Simulation summary

formula; space group; case; theory; remark; result
Ba3NF3; P21/m; S on N's site; hybrid DFT (HSE06); -; "donor level (+/0) above Ev 2.26 eV; donor level (+/0) below Ec 0.01 eV"
tetragonal SrMg4Sn2; No. 136; single silicon impurity atom; DFT (r2SCAN); "it replaces Sn; with a chemical potential of -0.78 eV for the replaced atom"; impurity solution energy relative to its pure element -0.26 eV
tetragonal Ta2Ti2GeSi; No. 99; on the lattice of Ta2V2GeSi; hybrid DFT (HSE06); -; N(E) within ~0.2 eV of EF 0.405 states/eV per atom
InTa0.1Nb0.9O4; P2/c; random alloy; DFT (r2SCAN); -; "average Ta–O bond length 2.00 angstrom; average Nb–O bond length 2.01 angstrom"